Simulation summary

In8Al2AsPSb8 [C222] by r2SCAN → volume of the conventional unit cell (40 atoms) 1292 Å³
Sc-Ag-Ga compound Sc₂AgGa [No. 225] by PET-MAD-S 1.6 (machine-learned potential) → conventional cell volume (16 atoms) 308.8 Å³
LiTcO4·3H2O [P63mc] by r2SCAN+rVV10 → unit cell volume 278.1 Å³, number of atoms in the cell 30, volume per atom 9.270 Å³
Ge₅Te₃ [No. 166] by r2SCAN+rVV10 → cell volume (hexagonal axes) 1289 Å³, number of atoms in the cell 48, volume per atom 26.86 Å³